Computed values

When AuPd4 [I4/mmm] is calculated with DFT-HSE06, the volume of the unit cell is 154.9 Å³ and the number of atoms in the cell is 10.

When Mn3CdN [Pm-3m] is calculated with MS2 (remark: not the ground state), the volume of the unit cell (5 atoms) is 64.42 Å³.

When PdPtTe3 [P21/m] is calculated with r2SCAN+rVV10, the volume of the unit cell is 477.6 Å³ and the number of formula units Z is 4.

When AgAuMgLa [R3m] is calculated with MS-PBEl, the volume of the unit cell (hexagonal axes) is 282.8 Å³ and the number of formula units Z is 3.

When Mg4Pb4S7Se [Cm] is calculated with CHGNet 0.3.0 (machine-learned potential) (remark: doubtful: it relaxed to a cell whose proportions differ from the given one's by over 8%), the volume of the unit cell is 893.1 Å³ and the number of atoms in the cell is 32.

When CuAu3 [Pmmm] is calculated with PET-MAD-S 1.6 (machine-learned potential), the volume of the unit cell is 64.97 Å³ and the number of atoms in the cell is 4.

When La2C2I [C2/c] is calculated with DFT-r2SCAN, the volume of the unit cell is 482.4 Å³ and the number of formula units Z is 4.

We ran DFT-PBEsol on ZrSi2N4 [Pm] and found that its volume of the unit cell (Z = 2) is 169.7 Å³.

When Mg3Nd2Te5 [P3m1] is calculated with r2SCAN+rVV10, the volume of the unit cell is 329.2 Å³ and the number of formula units Z is 1.

When modified spinel Zn2SiO4 is calculated with PET-MAD-S 1.6 (machine-learned potential), the volume of the unit cell is 552.6 Å³ and the number of atoms in the cell is 56.

When K2NO8I [I-4m2] is calculated with DFT (LDA), the volume of the unit cell is 368.2 Å³, the number of atoms in the cell is 24 and the volume per atom is 15.34 Å³.

When AlInYLa [P4mm] is calculated with DFT-r2SCAN, the volume of the unit cell is 108.4 Å³ and the number of atoms in the cell is 4.